| crystal | symmetry | system | functional | remark | result |
|---|---|---|---|---|---|
| Ba2Zn2GaGe | P-6m2 | - | r2SCAN | - | density 5.38 g/cm³; energy above competing phases 31 meV/atom; cohesive energy 2.77 eV/atom; states at Fermi level 0.41 per eV per atom |
| GaSb, doped with 10^18.5 cm⁻³ Zn, grown at 700 °C with anion share 0.85 | - | - | VASP (PBEsol) | in holes, at the solubility limit | log10 of the doping limit per cm³ 20.78 |
| PtMoTi2 | Fm-3m, cubic | - | phonons alone in r²SCAN, at 300 K | - | mean free path of electrons at 300 K 20.8 nm |
| tavorite LiFePO4F | - | start: r²SCAN | G0W0 from r²SCAN | - | band gap by G0W0 from r2SCAN 4.14 eV; least direct gap within one spin by G0W0 from r2SCAN 4.15 eV; splitting of the conduction edge between the spins by G0W0 from r2SCAN 0.00 eV; splitting of the valence edge between the spins by G0W0 from r2SCAN 0.00 eV |
| Cu2Rb3Ge2Cl13 | Pmm2, orthorhombic | - | r²SCAN+rVV10 | - | density 3.32 g/cm³; energy above competing phases 48 meV/atom; cohesive energy 3.17 eV/atom |
| TiSrTeO6 | P312, trigonal | - | PBE | - | volume 14.4 Å³ per atom |
| solid solution of 12 mol% AlAs in AlSb, Ge-doped at a level of 10^19.3 cm⁻³, after growth at 800 °C with anion share 0 | - | - | HSE (33% exact exchange) defect energies in mass action | - | log10 of the holes per cm³ 18.82; log10 of the solubility per cm³ 19.64; supersaturation -0.188 eV |
| Pd5Pb4 | P-3m1 | - | r²SCAN+rVV10 | - | density 12.10 g/cm³; cohesive energy 4.02 eV/atom; states at Fermi level 0.463 per eV per atom |